Simulation summary

crystal & space group & system & theory & result \\
\hline
layered antiperovskite I2Na4O & - & 300 K & r2SCAN & ω at 50% κph accumulation 38 1/cm; ω at 90% κph accumulation 188 1/cm \\
BDy3O9W & P63 & - & r2SCAN & rms thermal displacement of O atoms parallel to c at 298 K 0.082 Å; root-mean-square displacement of oxygen perpendicular to the c axis at 298 K 0.082 Å \\
ordered AlP0.75As0.25 & Pmm2 & - & r2SCAN & lowest zone-center optical phonon frequency (negative if imaginary) 107.0 1/cm; mean κ_lat (T = 300 K) 52.30 W/(m·K); Tr(κL)/3 at 300 K with zero isotopic mass variance 52.30 W/(m·K) \\
Al4BaO7 & Pmn21 & cobalt replacing aluminum (Co_Al), on the 4b lattice site at 0.25, 0.18, 0.47 & r²SCAN with HSE06 band edges & ZPL position for hole capture by a center of charge -1 3.36 eV; Franck–Condon shift for hole capture at charge -1 1.20 eV; mean phonon energy ħω for hole capture at q = -1 73 meV; lower bound to the Huang-Rhys S factor for hole capture at a centre in charge state -1 16.5; Eem (radiative h⁺ capture, initial charge -1) 2.17 eV \\